Calculated properties

r2SCAN gives Pd4Au3Sn (I4/mmm) a real part of the relative permittivity at 633 nm of -6.1 and an ε2 at 633 nm of 17.

r2SCAN predicts that Y6NiRh5 (Cmmm) has a real part of the relative permittivity at 633 nm of -4.8 and an ε2 at 633 nm of 9.3.

r2SCAN predicts that PdInBi (F-43m) has a real part of the relative permittivity at 633 nm of -12 and an ε2 at 633 nm of 25.

r2SCAN gives NiRh3Ga2 (P4/mmm) a real part of the relative permittivity at 633 nm of -1.1 and an ε2 at 633 nm of 32.

r2SCAN predicts that Pt8SiB2 (C2/m) has a real part of the relative permittivity at 633 nm of -1.9 and an ε2 at 633 nm of 21.

r2SCAN predicts that MgInF6 (Fm-3m) has a real part of the relative permittivity at 633 nm of 1.0 and an ε2 at 633 nm of 0.02.

r2SCAN predicts that W5Cr (Cmmm) has a real part of the relative permittivity at 633 nm of 3.2 and an ε2 at 633 nm of 24.

r2SCAN predicts that SrMg6Sn2 (P4/mmm) has a real part of the relative permittivity at 633 nm of -14 and an ε2 at 633 nm of 28.

r2SCAN+rVV10 predicts that Ni5GaTe2 (I4/mmm) has a real part of the relative permittivity at 633 nm of -4.7 and an ε2 at 633 nm of 25.

r2SCAN gives ScHfZr2P4 (P2/m) a real part of the relative permittivity at 633 nm of 1.7 and an ε2 at 633 nm of 8.1.

r2SCAN predicts that Mg2RhGe (R3m) has a real part of the relative permittivity at 633 nm of -5.7 and an ε2 at 633 nm of 12.

r2SCAN gives CaCu3Rh4O12 (Im-3) a real part of the relative permittivity at 633 nm of 8.0 and an ε2 at 633 nm of 8.4.

r2SCAN predicts that SrNb7O9 (P4/mmm) has a real part of the relative permittivity at 633 nm of 2.5 and an ε2 at 633 nm of 15.

r2SCAN predicts that Ba2AuIn (P4/mmm) has a real part of the relative permittivity at 633 nm of -4.5 and an ε2 at 633 nm of 11.

r2SCAN predicts that Co2MnGe (Fm-3m) has a real part of the relative permittivity at 633 nm of 13.

r2SCAN predicts that SmPt2Si2 (P4/nmm) has a real part of the relative permittivity at 633 nm of -2.0 and an ε2 at 633 nm of 10.

r2SCAN gives YScNi2Al (Imm2) a real part of the relative permittivity at 633 nm of -2.6 and an ε2 at 633 nm of 17.

r2SCAN predicts that La3PdPt2 (R-3c) has a real part of the relative permittivity at 633 nm of -3.2 and an ε2 at 633 nm of 11.

r2SCAN gives ZrRhIrIn (F-43m) a real part of the relative permittivity at 633 nm of 1.9 and an ε2 at 633 nm of 17.

r2SCAN+rVV10 gives Bi3S4 (R-3m) a real part of the relative permittivity at 633 nm of 13 and an ε2 at 633 nm of 4.1.

r2SCAN gives Mg4AgSn (C2/c) a real part of the relative permittivity at 633 nm of -22 and an ε2 at 633 nm of 27.

r2SCAN gives Ti4TaRh3 (P4/mmm) a real part of the relative permittivity at 633 nm of 1.3 and an ε2 at 633 nm of 17.

r2SCAN+rVV10 predicts that PdSn6Bi2 (P-62m) has a real part of the relative permittivity at 633 nm of -27 and an ε2 at 633 nm of 35.

r2SCAN predicts that Pd8AsP2 (C2/m) has a real part of the relative permittivity at 633 nm of -3.4 and an ε2 at 633 nm of 20.

r2SCAN gives CaPdAuGa2 (I-4m2) a real part of the relative permittivity at 633 nm of -11 and an ε2 at 633 nm of 10.

r2SCAN gives MgRh3Ga2 (P6/mmm) a real part of the relative permittivity at 633 nm of -9.8 and an ε2 at 633 nm of 15.

r2SCAN gives YPdAs2 (I4/mmm) a real part of the relative permittivity at 633 nm of -3.3 and an ε2 at 633 nm of 11.

r2SCAN gives Ta5Ru6Cu (Immm) a real part of the relative permittivity at 633 nm of 13 and an ε2 at 633 nm of 23.

r2SCAN predicts that MgCuAs2 (Fmmm) has a real part of the relative permittivity at 633 nm of -3.5 and an ε2 at 633 nm of 8.0.

r2SCAN+rVV10 predicts that ScPSe3 (R-3) has a real part of the relative permittivity at 633 nm of 6.0 and an ε2 at 633 nm of 1.0.

r2SCAN predicts that Pt3Zn (Cmmm) has a real part of the relative permittivity at 633 nm of -13 and an ε2 at 633 nm of 18.

r2SCAN+rVV10 predicts that Sr3Zn2Bi4 (C2/m) has a real part of the relative permittivity at 633 nm of 8.3 and an ε2 at 633 nm of 13.